Computed values

Formula & Space group & Functional & Result \\
\hline
Sm$_{3}$BiN & Pm$\bar{3}$m, #221 & r2SCAN & unit cell volume (5 atoms) 120.5 Å³ \\
Ta$_{2}$AsP & Imm2, #44 & PBE & unit cell volume (8 atoms) 134.0 Å³; volume per atom 16.75 Å³ \\
bcc K & - & PBEsol & unit cell volume (2 atoms) 141.8 Å³; volume per atom 70.90 Å³ \\
Nb & Im$\bar{3}$m, #229 & LDA & conventional cell volume 34.20 Å³; number of atoms in the cell 2 \\
Ru2TiAl3 & Amm2 & r2SCAN & unit cell volume (Z = 2) 170.9 Å³; volume per atom 14.24 Å³ \\
VSe2 & C2/m & r²SCAN+rVV10 & unit cell volume (6 atoms) 123.4 Å³ \\
Hf2RuPdP2 & Fdd2 & r2SCAN & unit cell volume 843.4 Å³; number of formula units Z 8 \\
TaNO & I41md & PET-OMAD-S (machine-learned potential) & volume of the unit cell (12 atoms) 155.8 Å³ \\